Calculated properties

## Na₄NpO₅ [I4/m, No. 87]
Boltzmann equation in r2SCAN+rVV10 results
remark: without scattering by spins
lattice thermal conductivity anisotropy ratio κ_max/κ_min at 300 K (BTE, r2SCAN): 1.58
lowest directional κ_L at 300 K (r2SCAN, phonon BTE): 5.58 W/(m K)
average lattice thermal conductivity at 300 K (r2SCAN+rVV10): 6.66 W/(m K)